Computed values

| compound | symmetry | method | remark | result |
|---|---|---|---|---|
| InHfSbS5 | Pnma, No. 62 | r2SCAN | - | unit cell volume 726.1 Å³; number of atoms in the cell 32 |
| BaMg2Ag4 | I4/mmm | r2SCAN | - | volume of the unit cell 313.5 Å³; number of formula units Z 2 |
| KNa3I4 | Pm-3m, No. 221 | PET-OMAD-S (machine-learned potential) | - | volume of the conventional unit cell 286.9 Å³; number of formula units Z 1 |
| CsCl2F | P4/mmm, No. 123 | r²SCAN+rVV10 | - | unit cell volume 117.9 Å³; number of atoms in the cell 4 |
| TiCu2Al | P4/mmm, No. 123 | MACE-MPA-0 (machine-learned potential) | doubtful: it relaxed to a cell whose proportions differ from the given one's by over 8% | cell volume (Z = 1) 56.50 Å³ |
| Y2FeRh2Ir2B4 | Fmmm, No. 69 | r2SCAN | - | conventional cell volume (Z = 4) 574.6 Å³; volume per atom 13.06 Å³ |
| MgP4Te | Pc, No. 7 | r²SCAN+rVV10 | - | conventional cell volume 1211 Å³; number of atoms in the cell 48 |
| HgTiS2 | P6_3/mmc, No. 194 | r2SCAN | - | unit cell volume (Z = 2) 184.6 Å³; volume per atom 23.07 Å³ |
| Gd2LuYSi2O10 | P-1, No. 2 | r2SCAN | - | volume of the unit cell 402.6 Å³; number of formula units Z 2 |
| PbFCl-type YOCl | - | r2SCAN | - | conventional cell volume (Z = 2) 101.5 Å³ |
| Sr3Au4Si2 | C2/m | r2SCAN | - | conventional cell volume 449.6 Å³; number of formula units Z 2 |
| SrGe4O9 | C2, No. 5 | MACE-MPA-0 (machine-learned potential) | - | conventional cell volume 364.9 Å³; number of atoms in the cell 28; volume per atom 13.03 Å³ |